Calculated properties

rhombohedral CdInSnMoO₆ (space group R3), start: HSE06 by spin-polarised G₀W₀@HSE06 -> height of the lowest empty d state above the conduction band bottom from one-shot GW on top of HSE06 2.01 eV